At the DFT (r2SCAN) level, YTh2As3 (I4/mmm) shows a total magnetic moment per formula unit of 0.00 μB.
At the DFT (r2SCAN) level, the vanadium cobalt gallium germanide V3Co3GaGe2 (No. 189) shows a total magnetic moment per formula unit of 7.58 μB.
According to DFT (PBE), the Co-Fe-Ni compound CoFeNi6 (No. 225) has a total magnetic moment per formula unit of 8.40 μB.
At the PBE+U level, Cr2OSe (No. 166) (remark: another spin order may be lower) shows a total magnetic moment per formula unit of 8.0 μB.
At the DFT (r2SCAN) level, the Ta-Ga compound TaGa (No. 62) shows a total magnetic moment per formula unit of 0.00 μB.
According to DFT-LDA, Co3PdMn4 (Im-3m) (remark: another spin order may be lower) has a total magnetic moment per formula unit of 16.85 μB.
At the DFT (PBE) level, the Co-Au compound CoAu (No. 123) (remark: another spin order may be lower) shows a total magnetic moment per formula unit of 1.76 μB.
According to rVV10, V2Sn3S7Se3 (No. 156) (remark: another spin order may be lower) has a total magnetic moment per formula unit of 2.06 μB.
At the r2SCAN+U level, the calcium iron niobium oxide Ca2FeNbO6 (No. 14) shows a total magnetic moment per formula unit of 0.00 μB.
At the DFT (r2SCAN) level, Gd3Al2C2N2 (No. 166) shows a total magnetic moment per formula unit of 7.08 μB.
According to DFT (r2SCAN), the Ca-Mg-Au compound CaMgAu (No. 62) has a total magnetic moment per formula unit of 0.00 μB.
According to DFT (r2SCAN), the sodium platinum arsenide Na2Pt2As (No. 15) has a total magnetic moment per formula unit of 0.00 μB.
At the hybrid DFT (HSE06) level, the Ta-W-Co compound TaW3Co8 (No. 115) (remark: another spin order may be lower) shows a total magnetic moment per formula unit of 17.53 μB.
According to r2SCAN+rVV10, Pt4CuSb3 (P6/mmm) has a total magnetic moment per formula unit of 0.00 μB.
At the DFT (r2SCAN) level, CuMo2Te2I (P-6m2) shows a total magnetic moment per formula unit of 0.00 μB.
At the hybrid DFT (HSE06) level, the potassium silver oxide K3Ag2O4 (No. 12) shows a total magnetic moment per formula unit of 0.00 μB.
At the DFT-LDA level, the chromium manganese telluride CrMnTe2 (No. 44) (remark: another spin order may be lower) shows a total magnetic moment per formula unit of 7.48 μB.
At the r2SCAN+rVV10 level, the sodium copper chloride NaCuCl4 (No. 14) shows a total magnetic moment per formula unit of 0.00 μB.
At the hybrid DFT (HSE06) level, Co2NiPd (P4/nmm) shows a total magnetic moment per formula unit of 4.84 μB.
At the DFT (r2SCAN) level, Mg2TiGeO6 (No. 146) shows a total magnetic moment per formula unit of 0.00 μB.
According to r2SCAN+rVV10, GaHf2GeTe2 (No. 194) has a total magnetic moment per formula unit of 0.00 μB.
At the DFT (r2SCAN) level, the cesium magnesium palladium fluoride CsMgPdF6 (No. 74) shows a total magnetic moment per formula unit of 0.00 μB.
At the DFT (r2SCAN) level, the Sc-Hf-Co-Ru compound ScHfCoRu (No. 99) shows a total magnetic moment per formula unit of 0.00 μB.
According to DFT (r2SCAN), the scandium niobium hydride ScNbH4 (No. 123) has a total magnetic moment per formula unit of 0.00 μB.
At the DFT (r2SCAN) level, the potassium sodium scandium fluoride K2NaScF6 (No. 87) shows a total magnetic moment per formula unit of 0.00 μB.
At the DFT (r2SCAN) level, CsTi2(PO3F)2(PO4)F2 (No. 13) shows a total magnetic moment per formula unit of 0.00 μB.
According to DFT (r2SCAN), Ca2SbI (Pnma) has a total magnetic moment per formula unit of 0.00 μB.
According to DFT (r2SCAN), Hf3AlC2 MAX phase has a total magnetic moment per formula unit of 0.00 μB.
At the RPBE level, CsCl-type HgMn shows a total magnetic moment per formula unit of 0.00 μB.
According to r2SCAN+U, the cobalt vanadium oxide Co2VO5 (No. 15) has a total magnetic moment per formula unit of 0.00 μB.
According to r2SCAN+rVV10, Th2CN (No. 166) has a total magnetic moment per formula unit of 0.00 μB.
At the OFR2 level, the Fe-Co-Cd compound FeCo3Cd4 (No. 123) (remark: another spin order may be lower) shows a total magnetic moment per formula unit of 6.77 μB.